DFT results

Formula, Space group, Functional, Volume per atom [Å³/atom]
Hg3 Mg3 S4 Se2, #156, HSE06, 25.5